According to HSE06, ZrNbMoPd (space group F-43m) has a cell volume of 276.3 Å³, a number of atoms in the cell of 16 and a volume per atom of 17.27 Å³.
At the MACE-MPA-0+D3(BJ) (machine-learned potential) level, C2H7ClN4O4Te (space group No. 2) shows a cell volume (Z = 2) of 454.4 Å³.